Computed values

PBEsol+D3(BJ) gives BaSeBr in Immm a CBM effective mass of 0.54 m₀.
DFT (r2SCAN) predicts that trigonal Nb-V-W compound Nb3V8W in P3m1 has a bare conduction-electron plasma energy Ep of 2.90 eV, a minimum unscreened ħω_p over polarizations of 2.11 eV, a lowest plasmon energy of 10.13 eV, a percentage of solar radiation absorbed by an opaque slab of 37 %, a luminous transmittance T_lum for a 10 nm thin film of 11 % and a width of the photon-energy range with hyperbolic dispersion of 0.00 eV.